Computed values

crystal, space group, method, remark, total spin moment [μB/formula unit]
aluminum thiophosphate, P222, r2SCAN+rVV10, -, 0.00
trimanganese silicide, I4mm, r2SCAN, -, 0.00
F48Ge7Pb8W, P-1, PBE0, the magnetic order is undecided, 2.00
TmScPt2, Fm-3m, PBE, 4f moments left out, 0.00
Ba4Hf5Li2O23Ta6, P-3m1, r2SCAN, -, 0.00
λ-tantala, Pbam, r2SCAN, -, 0.00
Cu4Ge2PdRh4Zn7, P4/mmm, r2SCAN, -, 0.00
CrCuOS, Pm, PBE, -, 0.00
InAlN2, Pna21, r2SCAN, -, 0.00
Sc3BSe6, P-6m2, r2SCAN+rVV10, -, 0.00
C7H5CuN3O2, Pnma, r2SCAN+rVV10, -, 1.00
Gd2O6W, P2/c, r2SCAN, -, 0.00
CMn3Mo3, Fd-3m, r2SCAN, -, 2.89
GeMgMn, P4/nmm, WC, other calculations of this phase find no net moment, 1.97
antimony triiodide, Immm, rev-vdW-DF2, -, 0.00
Ba2InPt2Zn, P-4m2, r2SCAN, -, 0.00